[r2SCAN meta-GGA] orthorhombic YZr (No. 57): states at the Fermi level per eV per atom of its element (Y 4d) = 0.75, states at the Fermi level per eV per atom of its element (Zr 4d) = 0.77
[PBEsol+D3(BJ)] InAl2As2Sb (P3m1): hole mass (harmonic mean over directions) = 0.149 m_e, shear modulus (Hill average) = 30.88 GPa, Young's modulus (Hill average) = 79.89 GPa, elastic constant C11 = 112.0 GPa, elastic constant C12 = 43.39 GPa
[r2SCAN meta-GGA] tetragonal Sr2AgAu3Zn4 (No. 115): states at the Fermi level per eV per atom of its element (Sr 4d) = 0.57, states at the Fermi level per eV per atom of its element (Ag 4d) = 0.036, states at the Fermi level per eV per atom of its element (Au 5d) = 0.056, states at the Fermi level per eV per atom of its element (Zn 3d) = 0.005
[r2SCAN meta-GGA] monoclinic Zr2Pd2Zn3 (No. 12): interband ε2 (3 eV) = 11, interband ε2 (5 eV) = 9.7